Computed values

1. Sr3Fe2PdO9 (space group P-3m1): r2SCAN+U average net Bader charge per Sr atom 1.64 e, average net Bader charge per Fe atom 1.96 e, average net Bader charge per Pd atom 1.53 e, average net Bader charge per O atom -1.15 e
2. YOs2P2 (space group I4/mmm): DFT-PBEsol min. optical phonon freq. at Γ (imag. as negative) 52.63 cm^-1
3. Rh2Pt (0001) (space group P-3m1), slab thickness = 19.9 Å: TM E_surf 2.82 J/m^2
4. BaBiIO6 (space group P312): DFT-r2SCAN distance between the nearest iodine and oxygen atoms 1.89 Å, distance between the nearest bismuth and oxygen atoms 2.36 Å, distance between the nearest barium and oxygen atoms 2.73 Å
5. Ru3ZnGa2 (space group P4/mmm): PET-OMat-S (machine-learned potential) B0 188 GPa
6. C5H8NO3PS (space group P21/c): r2SCAN+rVV10 principal component of the electric field gradient at the phosphorus site -3.55 ×10²¹ V/m², EFG asymmetry parameter η at the P site 0.59, principal component of the electric field gradient at the nitrogen site 2.06 ×10²¹ V/m², EFG asymmetry parameter η at the N site 0.98, N NQCC (absolute value) 1.02 MHz, maximum nitrogen nuclear quadrupole resonance (NQR) frequency 1.01 MHz
7. ZrSeS (space group P63mc): r2SCAN+rVV10 B0 35 GPa
8. Sr2CeNpP4 (space group P2/m), 237Np Mössbauer spectrum: r2SCAN+rVV10 isomer shift at Np nuclei (NpAl2 standard) -2 mm/s
9. NaPb2NpBr8 (space group P2/m): r2SCAN+U magnetic moment per atom 0.33 μ_B/atom
10. SmFeSb3 (space group Pbcm): DFT-r2SCAN Sm 5d partial density of states at the Fermi level per eV per Sm atom 0.23, Fe 3d partial density of states at the Fermi level per eV per Fe atom 0.78, Sb 5s partial density of states at the Fermi level per eV per Sb atom 0.029, Sb 5p partial density of states at the Fermi level per eV per Sb atom 0.24
11. TiRhPtSn (space group I-4m2): DFT-r2SCAN m(Ti) 0.41 μ_B, m(Rh) 0.27 μ_B, m(Pt) 0.13 μ_B
12. Y5Pd6In11 (space group Cmmm): DFT-r2SCAN ΔEf -0.72 eV per atom
13. Sr2FeRhO6 (space group R-3): r2SCAN+U avg. Bader vol. (Sr) 15.5 Å³, avg. Bader vol. (Fe) 7.2 Å³, avg. Bader vol. (Rh) 9.8 Å³, avg. Bader vol. (O) 12.1 Å³
14. RhNiAl2 (space group Fm-3m): MACE-MPA-0 (machine-learned potential) ΔEf -0.83 eV per atom
15. Zr6CuAg (space group I4/mmm): DFT-r2SCAN G-modulus 45.3 GPa, Young's modulus (Y) 119 GPa, Poisson coefficient 0.31, volumetric mass density 7.11 g/cm^3, bulk modulus 105 GPa, universal anisotropy index (5G_V/GR + KV/KR − 6) 0.85
16. RbRaVS4 (space group P21/m): r2SCAN+rVV10 shifted to the HSE06 gap principal refractive index at 589 nm (axis inclined 32° to c) 2.37, n (λ = 589 nm, E at 13° to a) 2.52, refractive index nb at 589 nm 2.54
17. LaIr2O6 (space group P-31m): DFT-r2SCAN largest local moment 0.63 μ_B, magnetization 0.00 T, energy change from FM to the most stable non-FM ordering -7 meV per magnetic atom
18. NbRh4Pt4 (space group I4/mmm): DFT-r2SCAN B0 270 GPa
19. Nb2Fe3Zn (space group P63/mmc): DFT-r2SCAN ε′(633 nm) -3.1, optical dielectric constant (imaginary part, 633 nm) 28
20. Mg2SnGeAs4 (space group I-4), same cell size and shape as Cd2SnGeAs4: DFT-PBEsol (remark: without LO-TO splitting) highest-frequency Γ mode without LO–TO splitting 287 cm^-1
21. Ti2V3Ru (space group R-3m): DFT-r2SCAN reflectivity at 450 nm 58 %, reflectivity at 550 nm 60 %, reflectivity at 633 nm 68 %, reflectivity at 650 nm 68 %
22. La4AuAsTe2 (space group P2/m): r2SCAN+rVV10 average net Bader charge per La atom 1.57 e, average net Bader charge per Au atom -1.75 e, average net Bader charge per As atom -1.80 e, average net Bader charge per Te atom -1.36 e
23. HfAgAu2 (space group Fm-3m): DFT-r2SCAN L* (CIELAB colour) 74, a* coordinate in CIELAB color space 15, b* value 7, CIE 1976 a,b chroma 17
24. K2ErBiSe4 (space group P2/m): r2SCAN+rVV10 electron DOS effective mass 0.52 m₀, effective density of states at the conduction band edge at 300 K 9.4e+18 per cm³, spacing of the two lowest CBs 0.56 eV, hole effective mass mp* 1.1 m₀, valence band DOS mass 2.1 m₀, valence band effective density of states Nv at 300 K 7.4e+19 per cm³